DFT results

1. Sn3Se2Te in P2/m: PET-OMAD-S (machine-learned potential) formation energy -0.38 eV/atom
2. CaAl2Te4 in #66: r2SCAN formation energy -0.94 eV/atom